{"compound": "trigonal AlGaN₂", "space_group": "P3m1", "method": "DFT (PBEsol)", "unit cell volume [Å³]": 43.77, "number of formula units Z": 1}
{"compound": "rhombohedral AuPt", "space_group": "R3̄m", "method": "PET-OMat-S (machine-learned potential)", "volume of the conventional unit cell (hexagonal axes) [Å³]": 99.88, "number of atoms in the cell": 6}
{"compound": "Ti2C", "space_group": "Pbcn", "method": "GFN1-xTB (tight binding)", "unit cell volume (12 atoms) [Å³]": 153.1}
{"compound": "monoclinic TiGe₂O₆", "space_group": "C2/c", "method": "r2SCAN meta-GGA", "cell volume [Å³]": 463.0, "number of formula units Z": 4}